Simulation summary

Crystal, Space group, System, Theory, Remark, Result, experimental value
AgCd2(PO4)2, "P-1, #2", -, r2SCAN shifted to the HSE06 gap, -, computed absorption onset relative to the band gap 0.07 eV; threshold energy for direct absorption of 10 per micrometer 2.98 eV; α at 589 nm (direct transitions only) 0.00 per μm; limiting efficiency of a 0.5-micrometre-thick solar cell based on the direct absorption spectrum 7.7 %, -
ZrSnS3Se, C2/m, -, HSE06, -, conduction-band effective mass 0.24 mₑ, -
Nb3VSn2, "Amm2, #38", in the HfNb3Sn2 lattice, optB88-vdW, -, DOS within ~0.2 eV of E_F 0.569 states/eV per atom, -
paracelsian-type SrGa2Si2O8, -, Er incorporated on the Sr sublattice, r2SCAN with HSE06 band edges, 4f levels left out, (0/+) thermodynamic transition level above the valence band edge 5.03 eV; (0/+) thermodynamic transition level below the conduction band edge 0.93 eV, -
SrPdNiZn, "R3m, #160", -, LDA, doubtful: it includes the strain energy of another functional's geometry, formation enthalpy -0.29 eV atom⁻¹, -
SmAgUO5, Pca21, -, r²SCAN, 4f levels left out, computed energy band gap 1.75 eV, -
MnIr(110) (P4/mmm)/CaCd2Sb2(0001) (P-3m1) interface, -, -, r2SCAN+rVV10, -, closest atomic contact across the interface 2.65 Å; interface dipole 1.32 eV, -
Sc5MgSb6, "C2/m, #12", -, r2SCAN+rVV10, -, ρλ product along the least favorable axis 41.2 ×10⁻¹⁶ Ω m², -
BiInF6, R-3, -, r²SCAN, has imaginary modes, most negative phonon frequency -16 cm-1; high-frequency edge of the phonon DOS 559 cm-1, -
L21 MnCo2Al, -, -, WC, -, DOS within ~0.4 eV of E_F 0.705 states/eV per atom; DOS spin polarization near E_F 68.61 %; maximum site-projected spin moment 2.524 μB; MCA energy (positive for easy-axis anisotropy) 0.000 meV/atom; magnetocrystalline anisotropy energy density (positive for an easy axis) 0.000 MJ/m³; orbital magnetic moment of the most magnetic element 0.025 μB, -
FeCoPb, "P6_3/mmc, #194", -, r²SCAN, -, DOS within ~0.2 eV of E_F 0.540 states/eV per atom; DOS spin polarization near E_F -41.84 %; maximum site-projected spin moment 3.051 μB, -
FeRu3Ga12, "Amm2, #38", -, PET-OMat-S+D3(BJ) (machine-learned potential), -, mean atomic volume 17.1 Å^3/atom, -
LaPtSb, I41md, -, MACE-MPA-0 (machine-learned potential), without LO-TO splitting, ω_max(Γ) 174 cm-1, -
amorphous gallium-oxygen (40 at.% Ga and 60 at.% O), -, Sb incorporated on the Ga site, HSE06, this method failed its lab check; a learned potential made the glass; often metastable, "standard deviation of the thermodynamic transition level ε(0/-1) with respect to the VBM, over sites 0.27 eV", -
Sr2HfSe4, "P2_1/m, #11", -, HSE06, -, crystal density 5.123 g cm⁻³; average nearest-neighbour interatomic distance 2.662 Å; lattice parameter a 7.273 Å; lattice parameter b 7.275 Å; length of lattice vector c 8.615 Å; β (conventional cell) 107.8 °, -
ScZr2Ru4Ga, "R-3m, #166", -, r²SCAN, -, electronic DOS at the Fermi energy 0.48 per eV per atom, -
InAlS2, "I4/mcm, #140", -, HSE06, -, computed band gap in the presence of spin-orbit coupling 0.00 eV, -
antimony (Sb), "Imma, #74", ISPIN = 1, r2SCAN+rVV10, -, formation enthalpy 0.01 eV atom⁻¹, "Sb (amorphous, IV explosive): formation enthalpy = 2.54 kcal/mol, or 0.11 eV/atom (298 K)"
Ni12AlSb3, "P4/mmm, #123", in the Ni12AlAs3 lattice, SevenNet-0 (machine-learned potential), -, polycrystalline shear modulus in the Voigt-Reuss-Hill approximation 75.21 GPa; Young's modulus E in the Hill approximation 207.5 GPa; elastic constant C11 360.9 GPa; elastic constant C12 254.0 GPa; elastic constant C13 248.0 GPa; elastic constant C33 357.0 GPa, -
HoMgIn, "P-62m, #189", -, r²SCAN, -, electronic DOS at the Fermi energy 0.13 per eV per atom, -
BaAg2Sb4, "Fddd, #70", -, LDA, -, DOS within ~0.4 eV of E_F 0.261 states/eV per atom, -
CuCoAlO4, "P4_122, #91", -, r2SCAN+U shifted to the HSE06 gap, -, ordinary index n_o at 589 nm (E ⊥ c) 3.24; refractive index along the c axis at 589 nm 2.87, -
Cr9FeB6, "I4/m, #87", -, r²SCAN, -, NN B–B separation 1.80 Å; nearest-neighbour bond length d(Fe–B) 2.14 Å; nearest-neighbour bond length d(Cr–B) 2.16 Å, -
amorphous Ge8S65Te27, -, -, r2SCAN+rVV10, a learned potential made the glass, average BEC of Ge 2.75 e; average BEC of S -0.78 e; average BEC of Te 1.03 e, -